Computed values

[EAM (force field)] Pt5Ag3 in Amm2: volume of the conventional unit cell = 243.5 Å³, number of formula units Z = 2, volume per atom = 15.22 Å³
[DFT (PBEsol)] NiCuRu in P3m1: volume of the conventional unit cell = 35.69 Å³, number of formula units Z = 1
[PET-OMAD-S (machine-learned potential)] PbHgSeTe in P3m1: volume of the conventional unit cell (4 atoms) = 143.4 Å³
[r2SCAN meta-GGA] CaGa2SiN4 in I-42m: volume of the conventional unit cell (16 atoms) = 186.9 Å³
[SevenNet-0 (machine-learned potential)] ScMnNi2 in P4/mmm (remark: doubtful: it relaxed to a cell whose proportions differ from the given one's by over 8%): volume of the conventional unit cell (4 atoms) = 55.87 Å³
[DFT (PBE)] ordered Mg0.75Zn0.25O in Pm-3m: volume of the conventional unit cell = 78.00 Å³, number of atoms in the cell = 8
[DFT (PBEsol)] ZrNiGa in P-62m: volume of the conventional unit cell = 137.3 Å³, number of atoms in the cell = 9
[HSE06 hybrid DFT] BaSi2 in P6/mmm: volume of the conventional unit cell = 73.81 Å³, number of formula units Z = 1
[r2SCAN meta-GGA] Li2CrO2 in P-3m1 (remark: not the ground state): volume of the conventional unit cell (5 atoms) = 63.74 Å³
[SevenNet-0 (machine-learned potential)] MgZnAsF in P3m1: volume of the conventional unit cell = 89.06 Å³, number of atoms in the cell = 4
[SevenNet-0 (machine-learned potential)] Mn2FeSn3 in Cmmm: volume of the conventional unit cell (12 atoms) = 225.0 Å³, volume per atom = 18.75 Å³
[MACE-MPA-0 (machine-learned potential)] Sr2RuSnO6 in P4/mmm: volume of the conventional unit cell (Z = 1) = 132.9 Å³
[r2SCAN meta-GGA] Ti2Ta2NbC5 in C2/m: volume of the conventional unit cell = 215.4 Å³, number of atoms in the cell = 20
[HSE06+D3] TeP2O6F2 in P-3: volume of the conventional unit cell = 160.3 Å³, number of atoms in the cell = 11
[r2SCAN meta-GGA] Ca2Al5F19 in P21/m: volume of the conventional unit cell (Z = 4) = 1207 Å³
[PET-MAD-S 1.6 (machine-learned potential)] Cs2CaCd2Te4 in C2/m: volume of the conventional unit cell (Z = 2) = 691.1 Å³, volume per atom = 38.40 Å³